Computed values

B on Si's site next to Si on Hf's site in HfSiO4 (space group I41/amd) was studied in r2SCAN (remark: the host may rearrange around B_Si–Si_Hf(+2)), where its binding energy (positive if they attract) (B_Si(+1) + Si_Hf(+1) → B_Si–Si_Hf(+2)) equals 0.93 eV.
Within PBE0, the Zr–C complex (ZrGa–CO) in monoclinic Ga2O3 (remark: C_O–Zr_Ga(+4) has rearranged away from the named sites; C_O–Zr_Ga(+4) may not be converged) is found to have a binding energy (positive if they attract) (C_O(+3) + Zr_Ga(+1) → C_O–Zr_Ga(+4)) of -1.03 eV.
Within PBE0, the Li–S complex (Li(i)–S(O)) in monoclinic HfO2 (space group P21/c, monoclinic) (remark: S_O–Li_i(+7) may not be converged; the host may rearrange around S_O–Li_i(+7); the host may rearrange around S_O(+6); S_O(+6) may not be converged; a level of S_O–Li_i may be missing) is found to have a binding energy (positive if they attract) (S_O(+6) + Li_i(+1) → S_O–Li_i(+7)) of -1.19 eV.
Within HSE06, the W–Si complex (WHf–SiHf) in ordered Hf0.5Zr0.5O2 (space group Pc, monoclinic) (atomically ordered alloy) (remark: some electrons of Si_Hf–W_Hf(-6) may be the host's own; Si_Hf–W_Hf(-6) may not be converged; the host may rearrange around Si_Hf–W_Hf(-6); some electrons of Si_Hf(-2) may be the host's own; some electrons of W_Hf(-6) may be the host's own; W_Hf(-6) may not be converged; the host may rearrange around W_Hf(-6)) is found to have a binding energy (positive if they attract) (Fermi level at the conduction band's bottom) of -0.46 eV.
The Sc–N complex (ScZr–NO) in monoclinic ZrO2 was studied in r2SCAN, where its binding energy (positive if they attract) (N_O(+2) + Sc_Zr(-1) → N_O–Sc_Zr(+1)) equals 0.71 eV and its binding energy (positive if they attract) (N_O(-1) + Sc_Zr(-1) → N_O–Sc_Zr(-2)) equals -0.31 eV.
Hf on In's site next to interstitial F in InGaZnO4 (space group P2/m) (an ordered alloy) was studied in HSE06 (remark: the host may rearrange around Hf_In–F_i(+1); Hf_In–F_i can rearrange into a lower defect; F_i can rearrange into a lower defect), where its binding energy (positive if they attract) (Hf_In(+1) + F_i(0) → Hf_In–F_i(+1)) equals 0.19 eV.
The N–C complex (N(i)–C(Si)) in 4H-SiC was studied in HSE06 (remark: C_Si–N_i(-1) can rearrange into a lower defect; C_Si–N_i can rearrange into a lower defect; N_i can rearrange into a lower defect), where its binding energy (positive if they attract) (Fermi level at the conduction band's bottom) equals 1.80 eV.